Computed values

formula & space group & functional & incompressibility [GPa] \\
\hline
PdAu2Zn & I4/mmm & r2SCAN & 149 \\
Ba2HfZrN4 & P4mm & r2SCAN & 110 \\
LaI$_2$F & P6$_3$/mmc, no. 194 & r2SCAN+rVV10 & 27 \\
AuZr$_3$C$_2$ & P6$_3$/mmc, no. 194 & r2SCAN & 167 \\
TaZr2 & P6/mmm & LDA & 138 \\
TiZrSbP & P-6m2, no. 187 & r2SCAN & 120 \\
Ru$_3$WV$_4$ & Pmmm, no. 47 & r2SCAN & 261 \\
ZnAg$_3$Mg$_4$ & R-3m, no. 166 & r2SCAN & 67 \\
Zn$_8$TiHf$_3$ & P3m1, no. 156 & r2SCAN & 122 \\
Al$_2$CuRh$_4$Sc & P4/mmm, no. 123 & r2SCAN & 195 \\
BaNbAsO6 & P312 & r2SCAN & 104 \\
As$_2$S$_2$Se & R3m, no. 160 & PET-OMAD-S+D3(BJ) (machine-learned potential) & 53 \\
Zn$_2$Ag$_2$Sr$_3$ & C2/m, no. 12 & r2SCAN & 32 \\
Hg$_2$MgRbCsTe$_4$ & Ima2, no. 46 & r2SCAN+rVV10 & 20 \\
FeTiTaO6 & P42nm & r2SCAN+U & 227 \\
Hg2Zn3S2Se3 & Imm2 & PBEsol & 63 \\